We ran DFT-HSE06 on an interstitial carbon atom (C_i) in glassy Ta28.57O71.43 (at.%) (remark: this method missed its lab check; a learned potential made the glass) and found that its standard deviation of the vertical -3 → -2 trap level above the valence band edge, taken over sites is 1.16 eV, its standard deviation of the vertical -3 → -4 trap level above the valence band edge, taken over sites is 0.32 eV and its standard deviation of the vertical -4 → -3 trap level above the valence band edge, taken over sites is 0.42 eV.

When chromium replacing silicon (Cr_Si) in glassy Al25Si12.5O62.5 (at.%) is calculated with DFT-HSE06 (remark: this method missed its lab check; a learned potential made the glass; HSE06 spreads holes too much in silica; only 3 of 6 sites gave a value), the standard deviation of the vertical +2 → +1 trap level above the valence band edge, taken over sites is 0.42 eV.

We ran DFT-HSE06 on a native oxygen interstitial (O_i) in glassy Zr16.67Si16.67O66.67 (at.%) (remark: this method missed its lab check; a learned potential made the glass; only 2 of 6 sites gave a value) and found that its standard deviation of the vertical -2 → -1 trap level above the valence band edge, taken over sites is 0.08 eV.

When interstitial Ni in amorphous Nb2O5 is calculated with DFT-HSE06 (remark: this method missed its lab check; a learned potential made the glass; often inside a band), the standard deviation of the vertical +2 → +3 trap level above the valence band edge, taken over sites is 0.11 eV.

We ran DFT-HSE06 on an interstitial silver atom (Ag_i) in glassy Al28.57Mg14.29O57.14 (at.%) (remark: this method missed its lab check; a learned potential made the glass; only 3 of 6 sites gave a value; often inside a band) and found that its standard deviation of the vertical +1 → +2 trap level above the valence band edge, taken over sites is 0.07 eV.

We ran DFT-HSE06 on beryllium replacing silicon (Be_Si) in glassy Si33.33O66.67 (at.%) (remark: this method missed its lab check; a learned potential made the glass; HSE06 spreads holes too much in silica; often inside a band) and found that its standard deviation of the vertical 0 → -1 trap level above the valence band edge, taken over sites is 1.61 eV.

We ran DFT-HSE06 on Ru on In's site in amorphous InGaZnO4 (remark: this method missed its lab check; a learned potential made the glass) and found that its standard deviation of the vertical +3 → +2 trap level above the valence band edge, taken over sites is 0.48 eV, its standard deviation of the vertical +2 → +1 trap level above the valence band edge, taken over sites is 0.28 eV, its standard deviation of the vertical +1 → +2 trap level above the valence band edge, taken over sites is 0.18 eV, its standard deviation of the vertical 0 → +1 trap level above the valence band edge, taken over sites is 0.19 eV and its standard deviation of the vertical -1 → 0 trap level above the valence band edge, taken over sites is 0.41 eV.